Simulation summary

## film of hexagonal Zr$_{5}$Si$_{3}$(0001) on InSe(0001) [P$\bar{6}$m2]
r2SCAN+rVV10 results
shortest interatomic distance across the interface: 2.61 Å
potential step due to the interface dipole: -2.14 eV